Ba3SbTe (P3m1) by r²SCAN+rVV10 → exfoliation energy 30.7 meV/Å², exfoliation energy without the dispersion term 24.6 meV/Å²
rhombohedral ZnRhBa2 (R3m, No. 160) by r²SCAN+rVV10 → exfoliation energy 34.6 meV/Å², exfoliation energy 147 meV/atom, layer states at Fermi level 0.96 per eV per atom, layer work function 2.82 eV, layer thickness between outermost nuclei 4.11 Å
tetragonal gold(III) phosphate (P4/n, No. 85) by r²SCAN+D4 → exfoliation energy 14.1 meV/Å², exfoliation energy without the dispersion term 2.3 meV/Å²
rhombohedral NiZnTe (R3m, No. 160) by r²SCAN+rVV10 → exfoliation energy 23.7 meV/Å², exfoliation energy 56 meV/atom, exfoliation energy from a better stacking 24.9 meV/Å², layer states at Fermi level 0.59 per eV per atom, layer step in vacuum level 0.40 eV
orthorhombic AlPoCl (Pnnm, No. 58) by r²SCAN+rVV10 → exfoliation energy 14.5 meV/Å², exfoliation energy 61 meV/atom, layer ionisation energy 6.32 eV
trigonal Nb2Tl4O7 (P-3m1, No. 164) by r²SCAN+rVV10 → exfoliation energy 40.6 meV/Å², exfoliation energy 102 meV/atom, exfoliation energy without relaxing the layer 58.9 meV/Å²
triclinic Ta2FeF12 (P-1, No. 2) by r²SCAN+U+rVV10 → exfoliation energy 17.5 meV/Å², exfoliation energy 28 meV/atom, layer ionisation energy 7.08 eV
trigonal ScSiI (P-3m1, No. 164) by r²SCAN+rVV10 → exfoliation energy 16.04 meV/Å²
triclinic YPSe3S (P-1, No. 2) by r²SCAN+rVV10 → exfoliation energy 14.4 meV/Å², exfoliation energy 54 meV/atom, layer ionisation energy 6.48 eV, layer electron affinity 4.40 eV
monoclinic TiCrTe4 (P2/m, No. 10) by r²SCAN+rVV10 → exfoliation energy 19.6 meV/Å², exfoliation energy 79 meV/atom, exfoliation energy from a better stacking 21.4 meV/Å², layer states at Fermi level 0.29 per eV per atom, layer work function 5.32 eV
orthorhombic tungsten difluoride dioxide (Pmc21, No. 26) by r²SCAN+rVV10 (remark: The exfoliation energy lies outside the usual range, so it may be wrong) → exfoliation energy 3.5 meV/Å², exfoliation energy 10 meV/atom, exfoliation energy from a better stacking 24.1 meV/Å²
rhombohedral TiTeS (R-3m, No. 166) by r²SCAN+rVV10 → exfoliation energy 19.4 meV/Å², exfoliation energy 72 meV/atom, layer states at Fermi level 0.31 per eV per atom, layer step in vacuum level 0.33 eV, layer thickness between outermost nuclei 3.07 Å
HfSeS (P3m1) by r²SCAN+D4 → exfoliation energy 13.5 meV/Å²